formula & space group & method & remark & bulk over shear modulus & longitudinal sound speed [km/s] & transverse sound speed [km/s] & mean sound speed [km/s] & Debye temperature [K] & minimum lattice thermal conductivity [W/(m K)] \\
\hline
ordered Hf2In0.5Al0.5N & P-6m2 & r²SCAN & metallic, and in good metals electrons carry most of the heat & 1.50 & 5.19 & 3.08 & 3.42 & 402 & 0.99 \\
Ag2CuGeS4 & Pmn21 & r²SCAN & metallic, and in good metals electrons carry most of the heat & 3.84 & 4.34 & 1.91 & 2.15 & 233 & 0.60 \\
CaPt3Cu2 & P6/mmm & r²SCAN & metallic, and in good metals electrons carry most of the heat & 2.30 & 4.48 & 2.35 & 2.63 & 305 & 0.78 \\
Sc3ZnGa3 & C2/m & r²SCAN & metallic, and in good metals electrons carry most of the heat & 1.51 & 5.63 & 3.34 & 3.70 & 414 & 0.97 \\
SbAs3Te6 & P21/m & r2SCAN+rVV10 & - & 2.84 & 2.48 & 1.21 & 1.36 & 129 & 0.28 \\
SrZrO2S & P4mm & r²SCAN & - & 2.24 & 5.89 & 3.12 & 3.48 & 392 & 0.96 \\
Pt8Ag & P-31m & r²SCAN & metallic, and in good metals electrons carry most of the heat & 3.83 & 4.11 & 1.81 & 2.04 & 244 & 0.69 \\
Mg4Pt3Ag & R-3m & r²SCAN & metallic, and in good metals electrons carry most of the heat & 4.59 & 3.79 & 1.56 & 1.76 & 208 & 0.60 \\